Computed values

We ran PET-OMat-S (machine-learned potential) on Y4AsSb2Se (Imma) (Imma chemical order, 46% hetero-pairs) and found that its total energy with respect to the P2/m-ordered phase is -0.086 meV atom⁻¹.

When ordered K0.5Na0.5NpBr4 (P-1) is calculated with r²SCAN+rVV10 shifted to the HSE06 gap, the threshold energy for direct absorption of 1 per micrometer is 3.29 eV, the calculated optical absorption onset relative to E_g is 0.11 eV, the threshold energy for direct absorption of 10 per micrometer is 3.67 eV, the absorption coefficient at 589 nm from direct transitions is 0.00 per μm and the photovoltaic efficiency limit of a 0.5 μm film from direct optical transitions is 2.2 %.